Simulation summary

GGA-PBE gives zuktamrurite (iron diphosphide) a unit cell volume (Z = 2) of 76.89 Å³. GGA-PBEsol gives CaHfN2 in P4/nmm a unit cell volume of 123.7 Å³ and a number of atoms in the cell of 8. GGA-PBEsol gives antifluorite dipotassium telluride a unit cell volume (Z = 4) of 525.2 Å³. MACE-MPA-0+D3(BJ) (machine-learned potential) gives diyttrium triselenide in R-3c a unit cell volume (hexagonal axes) of 846.5 Å³ and a number of atoms in the cell of 30. GGA-PBEsol predicts that GdCoIn5 in P4/mmm has a unit cell volume of 151.2 Å³ and a number of atoms in the cell of 7. GGA-PBEsol gives AsTaO2Se2 in Cmmm a unit cell volume (12 atoms) of 205.9 Å³. r2SCAN meta-GGA predicts that ordered CdS0.6Se0.4 in R-3m has a unit cell volume (hexagonal axes) of 640.0 Å³, a number of atoms in the cell of 30 and a volume per atom of 21.33 Å³. revPBE predicts that calcite calcium carbonate has a unit cell volume (hexagonal axes) of 393.9 Å³ and a number of atoms in the cell of 30. r2SCAN+D3(BJ) gives Se3TaTeW in P3m1 a unit cell volume (Z = 1) of 135.1 Å³. PET-OMAD-S (machine-learned potential) predicts that Be4CdS5 in I-4m2 has a unit cell volume (20 atoms) of 318.8 Å³ and a volume per atom of 15.94 Å³. MS-B86bl predicts that GaB4As4Sb in I-4 has a unit cell volume (20 atoms) of 326.2 Å³. HSE06 hybrid DFT predicts that In2GaS3 in Cm has a unit cell volume (Z = 4) of 665.5 Å³. DFT-LDA predicts that ytterbium in P63/mmc has a unit cell volume of 67.68 Å³ and a number of atoms in the cell of 2. SOGGA11 gives CuSnAgIn in Pmm2 a unit cell volume (8 atoms) of 172.4 Å³. r2SCAN meta-GGA gives MoN3VZr in I4mm (remark: doubtful: a missing or small moment may come from starting with too little spin, or none) a unit cell volume (Z = 2) of 127.6 Å³. r2SCAN+rVV10 gives lead hafnium oxide in P4mm a unit cell volume (5 atoms) of 70.75 Å³.